## Y6Ru5Rh (Cmmm), inner-shell 3d electrons of Rh atoms, reference: rhodium, in space group 225
r2SCAN results
E_B referred to the Fermi level: 306.52 eV
core-electron binding energy shift (ΔCEBE): -0.68 eV
initial-state term of the binding energy shift ΔE_B: -1.04 eV
screening correction to the initial-state core-level shift: 0.35 eV

## La10Si8O3 (P6/mmm), inner-shell 1s electrons of O atoms, reference: IrO2, in space group 136
r2SCAN results
E_B referred to the Fermi level: 530.23 eV
core-electron binding energy shift (ΔCEBE): 0.23 eV
initial-state term of the binding energy shift ΔE_B: -0.22 eV
screening correction to the initial-state core-level shift: 0.45 eV

## cubic perovskite BaNbO3, inner-shell 3d electrons of Nb atoms, reference: niobium, in space group 229
r2SCAN results
E_B referred to the Fermi level: 204.73 eV
core-electron binding energy shift (ΔCEBE): 2.43 eV
initial-state term of the binding energy shift ΔE_B: 2.94 eV
screening correction to the initial-state core-level shift: -0.52 eV

## Ag6Au12Sb (R-3), inner-shell 3d electrons of Sb atoms, reference: antimony, in space group 166
r2SCAN results
E_B referred to the Fermi level: 528.15 eV
core-electron binding energy shift (ΔCEBE): -0.05 eV
initial-state term of the binding energy shift ΔE_B: 0.01 eV
screening correction to the initial-state core-level shift: -0.06 eV